{"formula": "TiNb2WSe8", "sg": "Pmm2, #25", "xc": "HSE06+D3(BJ)", "remark": "doubtful; another spin order may be lower", "magnetic moment per formula unit [μB]": 1.74}
{"formula": "KInTe2", "sg": "R3m, #160", "xc": "r2SCAN+rVV10", "total magnetic moment [μB per formula unit]": 0.00}
{"formula": "CrW5B8", "sg": "C2, #5", "xc": "BEEF-vdW", "remark": "another spin order may be lower", "magnetic moment [μB per formula unit]": 0.7}
{"formula": "ReW3S6Se2", "sg": "P3m1", "xc": "PBE+D3(BJ)", "magnetic moment per formula unit [μB]": 0.47}
{"formula": "wurtz-stannite Li2CdSiS4", "xc": "r2SCAN", "magnetic moment [μB/formula unit]": 0.00}
{"formula": "ScPt2Ge", "sg": "Cmcm, #63", "xc": "r2SCAN", "total magnetic moment per formula unit [μB]": 0.00}
{"formula": "LaMoMnSi2", "sg": "I-4m2, #119", "xc": "r2SCAN", "total magnetic moment [μB per formula unit]": 2.10}
{"formula": "BiSbS3", "sg": "Pnma, #62", "xc": "r2SCAN+D4", "total magnetic moment per formula unit [μB]": 0.00}